Simulation summary

| compound | system | functional | τ_4ph⁻¹/τ_tot⁻¹ for heat-carrying phonons at T = 300 K (HSE06, Boltzmann equation) [%] | phonon mean free path at 50% cumulative lattice thermal conductivity at 300 K (BTE, HSE06) [nm] |
|---|---|---|---|---|
| normal spinel CoGa₂O₄ | temperature: 300 | HSE06 | 4.4 | 185.7 |